TlLaSe$_{2}$ [R$\bar{3}$m, rhombohedral] by DD-r2SCANH with spin-orbit coupling → DD-r2SCANH minimum direct gap minus fundamental gap 0.42 eV
Mg$_{6}$TiO$_{8}$ [Fm$\bar{3}$m, cubic] by r2SCAN → stiffness matrix element C$_{11}$ 262 GPa, stiffness matrix element C$_{12}$ 91.0 GPa, stiffness matrix element C$_{44}$ 128 GPa
Rb$_{2}$SiO$_{3}$ [Cmcm, orthorhombic] by r2SCAN → net magnetization 0.0 μB per atom
BiGaTeO6 [P312], (10-10) surface, ending in Ga over 2 O, from the bulk band edges by HSE06 → surface electron affinity (EA) 3.6 eV
MoSe$_{2}$(0001) (P6$_{3}$/mmc) covered by Si$_{2}$N$_{2}$O(010) (Cmc2$_{1}$) by r2SCAN+rVV10 with HSE06 band edges → valence band lineup (Si$_{2}$N$_{2}$O measured from MoSe$_{2}$) -2.24 eV, conduction band lineup (Si$_{2}$N$_{2}$O measured from MoSe$_{2}$) 3.01 eV
Na$_{3}$GaP$_{2}$ [Ibam, orthorhombic] by r2SCAN → principal component of the electric field gradient at the gallium site 0.55 ×10²¹ V/m², gallium electric field gradient (EFG) asymmetry parameter 0.16, magnitude of the Ga quadrupole coupling constant 2.27 MHz, highest Ga NQR frequency 1.14 MHz, principal component of the electric field gradient at the phosphorus site -5.45 ×10²¹ V/m², phosphorus electric field gradient (EFG) asymmetry parameter 0.22
Cs$_{2}$RbBi$_{2}$Ta$_{3}$O$_{12}$ [C2/m, monoclinic] by r2SCAN+rVV10 → average volume per atom 19 A^3/atom
Tl$_{3}$BO$_{3}$ [P6$_{3}$/m, hexagonal] by r2SCAN shifted to the HSE06 gap → calculated absorption edge offset above E$_{g}$ 0.34 eV, direct absorption onset at α = 10 μm⁻¹ 3.33 eV, coefficient of direct absorption for 589 nm light 0.00 per μm, theoretical maximum power conversion efficiency of a 0.5 μm thick solar cell from direct absorption 11.6 %